First-principles data

crystal	space group	theory	remark	result
tetragonal calcium ruthenium oxide Ca39RuO40	P4/m	DFT-r2SCAN	-	total spin moment 0.00 μB per formula unit
orthorhombic samarium europium nickel carbide Sm4EuNi3C	Pmmn	DFT-r2SCAN	4f moments left out; the magnetic order is undecided	net magnetic moment 8.08 μB per formula unit
Rb2Ca(SeO3)2	R-3m	DFT-HSE06	-	total magnetic moment per formula unit 0.00 μB
δ-Y2S3	P21/m	DFT-r2SCAN	-	net magnetic moment 0.00 μB/formula unit
tetragonal rutile VO2	-	rMGGAC	-	total magnetic moment per formula unit 1.00 μ_B
trigonal SnKSiH	P3m1	DFT-r2SCAN	-	magnetic moment per formula unit 0.00 μB
rhombohedral intermetallic Ta3VCoOs3	R-3m	DFT-r2SCAN	-	magnetic moment 0.00 μB per formula unit
tetragonal intermetallic FeCoAl	I4mm	WC	another spin order may be lower	total moment μ_tot 3.13 μB per formula unit
rhombohedral intermetallic Co3Cu3Al2	R-3m	DFT-PBEsol	another spin order may be lower	total magnetic moment 3.03 μB per formula unit
tetragonal cobalt indium sulfide Co2InS2	I4/mmm	DFT-r2SCAN	another spin order may be lower	magnetic moment 1.86 μB per formula unit
tetragonal intermetallic Ti2FeCo	P4/mmm	mBEEF	doubtful	total spin moment 1.01 μB per formula unit
Mn2Ag	I4/mmm	DFT (LDA)	not the ground state	net magnetic moment 6.86 μB per formula unit
cubic intermetallic Sc8Ru4Rh3	Pm-3m	DFT-r2SCAN	-	total magnetic moment 0.00 μB per formula unit
TaWSi4	P6422	DFT-r2SCAN	-	net moment 0.00 μB/formula unit
orthorhombic hafnium chromium silicide HfCrSi	Pnma	DFT-PBEsol	-	total spin moment 0.00 μB per formula unit
monoclinic Cu2B2S3	C2/m	DFT-r2SCAN	-	total spin moment per formula unit 0.00 μB
hexagonal lanthanum cobalt gallium sulfide La3CoGaS7	P63	DFT-r2SCAN	-	total magnetic moment per formula unit 0.00 μ_B
Ba3SiO4I2	C2/c	DFT-PBE	-	total magnetic moment 0.00 μB/formula unit
tetragonal intermetallic Sc4TiIn5	P4/mmm	DFT-HSE06	other calculations of this phase find no net moment	total magnetic moment per formula unit 3.35 μ_B
LaFeO3	Pm-3m	DFT-PBE	another spin order may be lower	total spin moment per formula unit 2.78 μB
monoclinic strontium lead titanium oxide Sr7PbTi12O32	Cm	DFT-HSE06	-	total spin moment 0.00 μB/formula unit
tetragonal gallium tin antimonide GaSn2Sb	P-421m	r2SCAN+rVV10	-	magnetic moment per formula unit 0.00 μB
trigonal Fe3CoMgKO8	P3	DFT-HSE06	-	total magnetic moment per formula unit 0.00 μ_B
KNaSrTaO4F	P21/c	DFT-r2SCAN	-	magnetic moment 0.00 μB/formula unit
LaAu2F8	I422	DFT-r2SCAN	-	magnetic moment 1.00 μB per formula unit
rhombohedral lithium vanadium molybdenum oxide LiVMoO6	R3	DFT-r2SCAN	-	magnetic moment per formula unit 0.00 μB
hexagonal intermetallic FeCo4Ni	P6/mmm	HISS	another spin order may be lower	total spin moment per formula unit 11.51 μB
hexagonal intermetallic U3Rh2HgZn3	P-62m	DFT-r2SCAN	-	magnetic moment 0.00 μB/formula unit
orthorhombic tantalum niobium nitride TaNbN3	Pnma	DFT-r2SCAN	-	magnetic moment per formula unit 0.00 μB
orthorhombic intermetallic FeCoNi5Pt	Immm	DFT-r2SCAN	another spin order may be lower	net magnetic moment 9.34 μB/formula unit
CrRh3	Pmmn	DFT-r2SCAN	-	net moment 0.00 μB/formula unit
orthorhombic intermetallic Zr4V4Ni3Ru	Amm2	DFT-r2SCAN	-	magnetic moment 3.14 μB per formula unit